When NaMnCl3 [P6322] is calculated with r²SCAN+U, the unit cell volume is 218.9 Å³ and the number of formula units Z is 2.
When Ba24Ge7MoO40 [I-4m2] is calculated with r²SCANh, the unit cell volume is 2496 Å³, the number of atoms in the cell is 144 and the volume per atom is 17.33 Å³.
We ran DFT (LDA) on Mo2RhAl [Pmmm] and found that its unit cell volume (Z = 1) is 56.83 Å³.
When Ta4V3CrFe4 [P2/m] is calculated with DFT-HSE06, the unit cell volume is 160.2 Å³ and the number of formula units Z is 1.
When La4O4Te3 [Amm2] is calculated with DFT-HSE06, the unit cell volume is 513.5 Å³ and the number of atoms in the cell is 22.
We ran DFT-r2SCAN on ZnCdHgS3 [Cc] and found that its unit cell volume (Z = 4) is 562.6 Å³ and its volume per atom is 23.44 Å³.
We ran DFT-r2SCAN on Cs3KRb2Au3Cl3 [Cm] and found that its unit cell volume (24 atoms) is 988.6 Å³ and its volume per atom is 41.19 Å³.
We ran r²SCAN+rVV10 on CuSn3As5 [P21/m] and found that its unit cell volume is 801.0 Å³ and its number of formula units Z is 4.
We ran SevenNet-l3i5 (machine-learned potential) on MgHg [R-3m] (remark: doubtful: it relaxed to a cell whose proportions differ from the given one's by over 8%) and found that its unit cell volume (hexagonal axes) is 138.6 Å³ and its number of formula units Z is 3.
We ran PET-OMat-S (machine-learned potential) on AlB2-type zirconium boride and found that its unit cell volume (3 atoms) is 30.89 Å³.
We ran SevenNet-0 (machine-learned potential) on LaCrO3 [R-3c] and found that its unit cell volume (hexagonal axes) is 366.8 Å³ and its number of atoms in the cell is 30.
We ran DFT-r2SCAN on TlSCl7 [P3] and found that its unit cell volume is 318.8 Å³ and its number of formula units Z is 1.